Computed values

Ti3TaNbRu5 in Pm by BLYP => cell volume 158.0 Å³, number of formula units Z 1, volume per atom 15.80 Å³
GaAl2As3 in Imm2, No. 44 by DFT-PBEsol => cell volume V (12 atoms) 275.9 Å³, volume per atom 22.99 Å³